{"compound": "BeAg2Cl4", "space_group": "I-42m", "method": "DFT-r2SCAN", "unit-cell volume (Z = 2) [Å³]": 361.0, "volume per atom [Å³]": 25.78}
{"compound": "In2MgS3Se", "space_group": "P1, No. 1", "method": "DFT-PBEsol", "volume of the unit cell (Z = 1) [Å³]": 179.0}